Calculated properties

Task: estimate the PBE0@PBE result for Li4NCl (No. 166) (+1% (0001) biaxial strain).
Answer: calculated Eg^dir 3.748 eV

Q: What does HSE06 give for Mg2ZnO3 (No. 139) (P = 4 GPa)?
A: The calculated Eg^dir is 5.392 eV.

In experiments on unstrained WS2 (3R, R3m), the smallest direct gap is 2.06 eV (77 K, A exciton transition energy, exciton binding not added).
Task: estimate the HSE06+D3 result for 3R-WS2 (No. 160) (under uniaxial strain of -1.6% in the [1-100] direction).
Answer: calculated Eg^dir 2.539 eV, E_strain 3.635 meV atom⁻¹ and uniaxial tensile stress (negative in compression) -4.205 GPa

Task: estimate the HSEsol result for MgAg2SnSe4 (No. 121).
Answer: calculated Eg^dir 0.915 eV